Calculated properties

VMoC in P3m1, no spin; r2SCAN; ρ_calc 7.58 g cm⁻³; atomization energy per atom 6.33 eV/atom; DOS at the Fermi level 0.518 per eV per atom
Cu3K2RbSb2 in #166; r2SCAN+rVV10; K quadrupolar coupling constant C_Q (absolute value) 2.52 MHz; highest NQR transition frequency for K 1.26 MHz; V_zz at the Cu nucleus -7.78 ×10²¹ V/m²; asymmetry parameter of the electric field gradient at Cu 0.15; Cu quadrupolar coupling constant C_Q (absolute value) 41.4 MHz; highest NQR transition frequency for Cu 20.8 MHz
Cu2MnO6Te in #146; r2SCAN+U (remark: has imaginary modes; may be too low, without LO-TO splitting); phonon cutoff frequency 643 1/cm
CaCoNP in #129; r2SCAN; d_NN(P–N) 1.64 Å; d_NN(Co–P) 2.18 Å; d_NN(Ca–N) 2.38 Å
Cd2PbTh in #123; r2SCAN; worst-axis ρ_0λ 16.2 ×10⁻¹⁶ Ω m²
CuGa12Mg3 in #123; r2SCAN; worst-axis ρ_0λ 10.4 ×10⁻¹⁶ Ω m²
Cs8In2O7 in #14; r2SCAN+rVV10; d_NN(In–O) 2.06 Å; d_NN(Cs–O) 2.81 Å
Cl6CuNaSc in #5; r2SCAN; splitting between the top valence band and the next same-spin band 0.22 eV